Within r²SCAN+U, MnSc₂AlO₆ in P-6m2, hexagonal is found to have a unit cell volume of 107.3 Å³ and a number of formula units Z of 1. Sc₃Pd₂Zn₃ in P-62m, hexagonal was studied in MACE-MPA-0 (machine-learned potential), where its unit cell volume equals 148.3 Å³ and its number of formula units Z equals 1.